Simulation summary

When SrAuSn3 [#107] is calculated with r²SCAN, the unit cell volume is 277.9 Å³ and the number of atoms in the cell is 10.